Calculated properties

cubic rubidium auride (110) on cubic magnesium stannide (110) by r2SCAN+rVV10 with HSE06 band edges → VBO (RbAu − Mg2Sn) -0.609 eV, CBO (RbAu − Mg2Sn) -0.470 eV
trigonal zirconium disulfide (0001) on tetragonal strontium disulfide (100) by r2SCAN+rVV10 with HSE06 band edges → VBO (ZrS2 − SrS2) -1.29 eV, CBO (ZrS2 − SrS2) -2.00 eV
B1 magnesium oxide (100) on cubic aluminum arsenide (100), lattice match 2 by r2SCAN+rVV10 with HSE06 band edges → VBO (MgO − AlAs) -2.93 eV, CBO (MgO − AlAs) 1.78 eV
trigonal BaMg2P2(0001) on cubic indium phosphide (111)A, lattice match 3 by r2SCAN+rVV10 with HSE06 band edges → VBO (BaMg2P2 − InP) 0.0834 eV, CBO (BaMg2P2 − InP) 0.458 eV
P212121 BaSiO3(001) on P63mc InN(10-10) by r2SCAN+rVV10 with HSE06 band edges → VBO (BaSiO3 − InN) -2.09 eV, CBO (BaSiO3 − InN) 3.68 eV
wurtzite-stannite Cu2MgSiS4(110) on rhombohedral boron subphosphide (0001) by r2SCAN+rVV10 with HSE06 band edges → VBO (Cu2MgSiS4 − B6P) -0.49 eV, CBO (Cu2MgSiS4 − B6P) -0.59 eV
orthorhombic Sr2In2O5(100) on tetragonal lead titanate (210) by r2SCAN+rVV10 with HSE06 band edges → VBO (Sr2In2O5 − PbTiO3) 0.125 eV, CBO (Sr2In2O5 − PbTiO3) -0.434 eV
tetragonal tin dioxide (101) on palmierite-type strontium orthovanadate (0001) by r2SCAN+rVV10 with HSE06 band edges → VBO (SnO2 − Sr3V2O8) 0.98 eV, CBO (SnO2 − Sr3V2O8) -1.40 eV
Fm-3m LuN(100) on F-43m ZnSe(110) by r2SCAN+rVV10 with HSE06 band edges → VBO (LuN − ZnSe) 0.38 eV, CBO (LuN − ZnSe) -0.90 eV
tetragonal AlInP2(100) [zincblende (110)] on tetragonal Ga2AsP(100) [zincblende (110)] by DFT-HSE06 (remark: not checked against measurements) → VBO (AlInP2 − Ga2AsP) -0.38 eV, CBO (AlInP2 − Ga2AsP) 0.04 eV
hexagonal beryllium oxide (10-10) on orthorhombic Sr2Sn(101) by r2SCAN+rVV10 with HSE06 band edges → VBO (BeO − Sr2Sn) -5.19 eV, CBO (BeO − Sr2Sn) 3.88 eV
chalcopyrite silver gallium telluride (110) on cubic indium arsenide (110) by DFT-HSE06 (remark: not checked against measurements) → VBO (AgGaTe2 − InAs) 0.09 eV, CBO (AgGaTe2 − InAs) 0.87 eV